Task: estimate the r²SCAN result for Sc5 Y1 Zn4 [#123].
Answer: E above hull 35 meV per atom, cohesion energy 3.32 eV/atom, electronic DOS g(EF) 0.90 per eV per atom, unrenormalized Sommerfeld coefficient γ0 21.3 mJ/(mol K²) and crystal density 4.63 g/cm³

Task: estimate the r2SCAN+U result for F5 Fe1 Sr1 [#15].
Answer: CV at 50 K 37.8 J/(mol K), CV at 100 K 82.6 J/(mol K), CV at 200 K 130.9 J/(mol K), CV at 298 K 150.5 J/(mol K), CV at 600 K 168.0 J/(mol K) and CV at 1000 K 172.2 J/(mol K)